Simulation summary

Q: What does r2SCAN meta-GGA give for FeAl3Si2 (iron aluminum silicide) in Pbcn?
A: The elastic tensor component C11 is 259 GPa, the elastic tensor component C12 is 53.5 GPa, the elastic tensor component C13 is 61.7 GPa, the elastic tensor component C22 is 262 GPa, the elastic tensor component C23 is 54.9 GPa and the elastic tensor component C33 is 271 GPa.